DFT results

Ge₆Mn₆Tm [P6/mmm, no. 191] / r2SCAN / unscreened Drude plasma frequency ħω_p: 2.08 eV / lowest of the three principal unscreened plasma energies: 1.36 eV / position of the lowest plasmon resonance: 19.22 eV / solar-weighted absorptance of an optically thick sample: 47 % / visible light transmission (VLT) through a 10 nm film: 24 % / width of the hyperbolic frequency range: 0.00 eV
C₆H₁₁NO₂ [Pna2₁, no. 33] / r2SCAN+D3(BJ) / harmonic mean of the directional hole effective masses: 2.083 m0
AlAs/Cd0.25Mg0.75S0.9375Te0.0625 on GaAs(110) / HSE06 with spin–orbit coupling (remark: this method failed a lab check: barrier for electrons) / ΔEc (second layer relative to the first layer): -0.163 eV
Fe₃Pt₄Rh [Pmma, no. 51] / r2SCAN / m(Rh): 0.67 μB
USn [Pm-3m] / HSE03 / net spin moment: 1.7 μB/atom
La₁₃Zn₂ [P-1, no. 2] / r2SCAN / bulk modulus B0: 24 GPa
Zr3TiO8 [Fmm2] / r2SCAN / average volume per atom: 11 Å3/atom
NiPt₂Sn [I4/mmm, no. 139] / r2SCAN / net spin moment: 0.0 μB/atom
dolomite-type B₂CaO₆Sn / the RPA on formation and cohesion (on r2SCAN's orbitals) (remark: from white Sn) / formation energy in the random phase approximation: -2.68 eV/atom
Ag₃Ca₃Ga₈ [Immm, no. 71] / r2SCAN / unscreened Drude plasma frequency ħω_p: 4.21 eV / lowest of the three principal unscreened plasma energies: 3.79 eV / position of the lowest plasmon resonance: 12.86 eV / localised surface plasmon Q factor (−ε1/ε2) for 633 nm light: 0.10 / solar-weighted absorptance of an optically thick sample: 39 % / visible light transmission (VLT) through a 10 nm film: 16 %
CdMg₃Sb₈ [C222, no. 21] / AMSET without the carriers' screening of phonons (r2SCAN's bands fitted to HSE06's, with spin-orbit coupling) / S (AMSET, p = 10¹⁹ cm⁻³, T = 600 K): 457 μV K⁻¹ / hole POP scattering rate at 600 K (undoped crystal): 63.0 per ps
Co₃Ni₂ [P4/mmm, no. 123] / PBEsol+SOC / net spin moment: 1.2 μB/atom [experiment: Co0.6Ni0.4 (alloy, Fm-3m): saturation moment per atom = 1.33 μB]